First-principles data

## Rh(001)/rock salt-type TaN(001) interface
r2SCAN+rVV10 results
remark: this method failed its lab check
contact angle θ: 62 deg